Simulation summary

Compound & Symmetry & Method & Remark & Total magnetic moment per formula unit [μB] \\
\hline
V$_{2}$IBr$_{3}$ & No. 7 & r²SCAN & - & 6.0 \\
BaPdCd & P4/nmm & GGA-PBEsol & - & 0.00 \\
Al$_{9}$Ni$_{3}$Gd & No. 155 & r²SCAN & - & 0.00 \\
SnInIr & No. 216 & r²SCAN & - & 0.00 \\
K$_{3}$LaAs$_{2}$O$_{8}$ & No. 4 & r²SCAN & - & 0.00 \\
SrBi2Fe2O7 & R32 & PBE+U & - & 0.00 \\
Pt$_{7}$Mn & No. 225 & r²SCAN & - & 0.00 \\
InAlP2 & P-4m2 & r²SCAN & - & 0.00 \\
Zn$_{2}$Y$_{2}$Se$_{5}$ & No. 20 & r2SCAN+rVV10 & - & 0.00 \\
In$_{2}$W$_{3}$Ti$_{5}$ & No. 83 & r²SCAN & - & 0.00 \\
B2 ScIr & Pm-3m & PBE+D3 & - & 0.00 \\
CrScF$_{5}$ & No. 12 & r2SCAN+U+rVV10 & the magnetic order is undecided & 4.00 \\